Within B3PW91, Mg3Hg3S4Se2 in P3m1, no. 156 is found to have a unit cell volume (12 atoms) of 308.2 Å³.